Computed values

Al3CuAs2Se2 (P-4m2, no. 115) by r2SCAN with HSE06 band edges -> p-type pinning level above the valence band edge 0.20 eV, depth of the n-type pinning level below EC 0.92 eV
α-PbO2-type GeO2 (Pbcn) by r2SCAN with HSE06 band edges -> p-type pinning level above the valence band edge 0.89 eV, depth of the n-type pinning level below EC -1.24 eV
Sr2BN2F (Pnma) by r2SCAN with HSE06 band edges (remark: only lower bounds) -> p-type pinning level above the valence band edge 1.07 eV, depth of the n-type pinning level below EC -0.37 eV
Tl3Cu3Ta2S8 (C2) by r2SCAN+rVV10 with HSE06 band edges (remark: only lower bounds) -> p-type pinning level above the valence band edge 0.24 eV, depth of the n-type pinning level below EC 0.67 eV
BaZrO3 (R-3c) by r2SCAN with HSE06 band edges -> p-type pinning level above the valence band edge 0.81 eV, depth of the n-type pinning level below EC -0.66 eV
Mg4Se3S (Pmn21) by r2SCAN+rVV10 with HSE06 band edges -> p-type pinning level above the valence band edge 0.39 eV, depth of the n-type pinning level below EC -0.58 eV
2H-MoS2 (P6_3/mmc, no. 194) by r2SCAN+rVV10 with HSE06 band edges (remark: only lower bounds; The perfect crystal gains by a distortion that a defect or a carrier set off in another calculation, so it is probably unstable at 0 K, and these numbers are for the undistorted form) -> p-type pinning level above the valence band edge -1.32 eV, depth of the n-type pinning level below EC -1.08 eV
BaSi2O5 (Pnma, no. 62) by r2SCAN with HSE06 band edges (remark: only lower bounds) -> p-type pinning level above the valence band edge 1.09 eV
α-Mg3Bi2 (P-3m1) by r2SCAN+rVV10 with HSE06 band edges -> p-type pinning level above the valence band edge -0.45 eV, depth of the n-type pinning level below EC -0.36 eV
orthorhombic SiP (Cmc21) by r2SCAN+rVV10 with HSE06 band edges -> p-type pinning level above the valence band edge -0.31 eV, depth of the n-type pinning level below EC -0.55 eV
Te4O9 (R-3, no. 148) by r2SCAN+rVV10 with HSE06 band edges (remark: only lower bounds) -> p-type pinning level above the valence band edge 1.01 eV, depth of the n-type pinning level below EC 0.56 eV
BeCdS2 (I-42d, no. 122) by r2SCAN with HSE06 band edges -> p-type pinning level above the valence band edge -0.12 eV, depth of the n-type pinning level below EC 0.41 eV